Calculated properties

CuO3Se in #12; r²SCAN+rVV10; electron band mass: 4.50 m0
Cs4Ag2TaNbSe8 in F222; r²SCAN; mean atomic volume: 36 A^3/atom
I2Na in #15; r²SCAN+rVV10; reflectance at a wavelength of 450 nm: 34 %; reflectance at a wavelength of 550 nm: 35 %; reflectance at a wavelength of 633 nm: 35 %; reflectance at a wavelength of 650 nm: 35 %
Pd(O2)Cl2 in P-1; r²SCAN+rVV10 shifted to the HSE06 gap; refractive index for 589 nm light polarised at an angle of 24° to the b-axis: 1.73; refractive index n for 589 nm light polarised almost normal to the a–b plane: 2.00; principal refractive index at 589 nm (3° from a): 2.11
B20 GaPd, hole-type charge carriers; HSE06 with spin–orbit coupling; Seebeck coefficient α for a doping density of 1e+18/cm³ at 900 K: 23 uV/K; Seebeck coefficient α for a doping density of 1e+19/cm³ at 900 K: 23 uV/K; Seebeck coefficient α for a doping density of 1e+20/cm³ at 900 K: 23 uV/K; Seebeck coefficient α for a doping density of 1e+21/cm³ at 900 K: 23 uV/K
N2Nb2RuTi in #44; r²SCAN; ΔEf: -0.8 eV/atom
Br8K3Li3Mg in #166; r²SCAN+rVV10; hull distance: 39 meV per atom; energy of cohesion: 3.22 eV/atom; D_calc: 3.19 g/cc
Cs3LaSb2O6 in P-3m1; r²SCAN; energy separation between the two highest valence bands: 0.27 eV